Computed values

PBEsol predicts that rhombohedral Zr15WO9N16 (No. 146) has a unit cell volume (hexagonal axes) of 1535 Å³, a number of atoms in the cell of 123 and a volume per atom of 12.48 Å³.
r2SCAN predicts that K2LaIrO6 (Fm-3m) has a unit cell volume of 617.6 Å³, a number of atoms in the cell of 40 and a volume per atom of 15.44 Å³.
PW91 gives rhombohedral MgHg4S4Se (No. 160) a unit cell volume (hexagonal axes) of 807.7 Å³ and a number of formula units Z of 3.
r²SCAN+rVV10 gives monoclinic BaGdCl5 (No. 15) a unit cell volume of 716.5 Å³ and a number of formula units Z of 4.
PET-MAD-S 1.6 (machine-learned potential) gives monoclinic Cu4Zr2Se3S3 (No. 8) a unit cell volume of 484.7 Å³ and a number of formula units Z of 2.
MACE-MPA-0 (machine-learned potential) gives CdAs2PbO6 (R3) a unit cell volume (hexagonal axes) of 533.9 Å³ and a number of formula units Z of 3.
r2SCAN gives orthorhombic Zr2PdSi2 (No. 71) a unit cell volume (10 atoms) of 169.9 Å³ and a volume per atom of 16.99 Å³.
r2SCAN predicts that monoclinic NbP4O12 (No. 15) has a unit cell volume of 897.6 Å³, a number of formula units Z of 4 and a volume per atom of 13.20 Å³.
r2SCAN predicts that tetragonal TiAgCuW (No. 99) has a unit cell volume of 61.11 Å³ and a number of formula units Z of 1.
r2SCAN gives NbMo5 (C2/m) a unit cell volume (12 atoms) of 191.6 Å³.
r2SCAN gives tetragonal CaTh2Ge2 (No. 127) a unit cell volume of 269.2 Å³ and a number of formula units Z of 2.
MACE-MPA-0 (machine-learned potential) predicts that Mg5Sc3 (I4/mmm) has a unit cell volume of 366.5 Å³, a number of formula units Z of 2 and a volume per atom of 22.90 Å³.